With r2SCAN, we obtain for Mg4Au5Al (space group P4/mmm) an interband contribution to ε_2 at 3 eV of 3.0 and an interband contribution to ε_2 at 5 eV of 2.6.

With r2SCAN, we obtain for CaGeSi (space group P2/m, monoclinic) an interband contribution to ε_2 at 0.5 eV of 0.72, an interband contribution to ε_2 at 0.75 eV of 0.48, an interband contribution to ε_2 at 1 eV of 1.3, an interband contribution to ε_2 at 1.25 eV of 2.8, an interband contribution to ε_2 at 1.5 eV of 3.8 and an interband contribution to ε_2 at 2 eV of 9.2.

With r2SCAN, we obtain for AuZn4 (space group I4/m, tetragonal) an interband contribution to ε_2 at 0.5 eV of 63, an interband contribution to ε_2 at 0.75 eV of 79, an interband contribution to ε_2 at 1 eV of 71, an interband contribution to ε_2 at 1.25 eV of 50, an interband contribution to ε_2 at 1.5 eV of 35 and an interband contribution to ε_2 at 2 eV of 19.

With r2SCAN, we obtain for Ag5ScZn6 (space group Immm, orthorhombic) an interband contribution to ε_2 at 3 eV of 10 and an interband contribution to ε_2 at 5 eV of 3.8.

With r2SCAN, we obtain for F2O2PdRaSr (space group I4mm, tetragonal) an interband contribution to ε_2 at 3 eV of 3.1 and an interband contribution to ε_2 at 5 eV of 2.3.

Calculations on Zr5Ru4Rh (space group P4/mmm) with r2SCAN yield an interband contribution to ε_2 at 0.5 eV of 62, an interband contribution to ε_2 at 0.75 eV of 42, an interband contribution to ε_2 at 1 eV of 32, an interband contribution to ε_2 at 1.25 eV of 25, an interband contribution to ε_2 at 1.5 eV of 26 and an interband contribution to ε_2 at 2 eV of 18.

Calculations on AuCoSb2 (space group P-3m1, trigonal) with r2SCAN yield an interband contribution to ε_2 at 0.5 eV of 40, an interband contribution to ε_2 at 0.75 eV of 34, an interband contribution to ε_2 at 1 eV of 29, an interband contribution to ε_2 at 1.25 eV of 27, an interband contribution to ε_2 at 1.5 eV of 28 and an interband contribution to ε_2 at 2 eV of 20.

With r2SCAN, we obtain for Ta2Nb5Mo (space group I4/mmm) an interband contribution to ε_2 at 3 eV of 20 and an interband contribution to ε_2 at 5 eV of 22.

Calculations on Y4GaSe3 (space group Pm-3m) with r2SCAN yield an interband contribution to ε_2 at 0.5 eV of 19, an interband contribution to ε_2 at 0.75 eV of 30, an interband contribution to ε_2 at 1 eV of 26, an interband contribution to ε_2 at 1.25 eV of 20, an interband contribution to ε_2 at 1.5 eV of 12 and an interband contribution to ε_2 at 2 eV of 7.0.

Calculations on MnMoTa2 (space group Fm-3m, cubic) with r2SCAN yield an interband contribution to ε_2 at 3 eV of 27 and an interband contribution to ε_2 at 5 eV of 14.

Calculations on CoNiRhV (space group Pmmm, orthorhombic) with r2SCAN yield an interband contribution to ε_2 at 0.5 eV of 47, an interband contribution to ε_2 at 0.75 eV of 51, an interband contribution to ε_2 at 1 eV of 52, an interband contribution to ε_2 at 1.25 eV of 56, an interband contribution to ε_2 at 1.5 eV of 60 and an interband contribution to ε_2 at 2 eV of 51.

Calculations on MgIrGa4 (space group C2/m) with r2SCAN yield an interband contribution to ε_2 at 3 eV of 16 and an interband contribution to ε_2 at 5 eV of 8.7.

Calculations on Al9Hf2Sc (space group P4/mmm, tetragonal) with r2SCAN yield an interband contribution to ε_2 at 0.5 eV of 57, an interband contribution to ε_2 at 0.75 eV of 48, an interband contribution to ε_2 at 1 eV of 26, an interband contribution to ε_2 at 1.25 eV of 18, an interband contribution to ε_2 at 1.5 eV of 14 and an interband contribution to ε_2 at 2 eV of 15.

Calculations on BiHfZr (space group Pnma, orthorhombic) with r2SCAN yield an interband contribution to ε_2 at 3 eV of 15 and an interband contribution to ε_2 at 5 eV of 10.

With r2SCAN, we obtain for B7MoY3 (space group Cmcm, orthorhombic) an interband contribution to ε_2 at 0.5 eV of 49, an interband contribution to ε_2 at 0.75 eV of 23, an interband contribution to ε_2 at 1 eV of 20, an interband contribution to ε_2 at 1.25 eV of 21, an interband contribution to ε_2 at 1.5 eV of 15 and an interband contribution to ε_2 at 2 eV of 15.

Calculations on AgCu4Sb (space group F-43m, cubic) with r2SCAN yield an interband contribution to ε_2 at 3 eV of 15 and an interband contribution to ε_2 at 5 eV of 7.0.